## tetragonal PtBe5Te6 (space group P42/mmc)
r²SCAN results
ρ_calc: 5.98 g/cc
decomposition energy (negative if stable): 40 meV per atom
atomization energy per atom: 3.63 eV atom⁻¹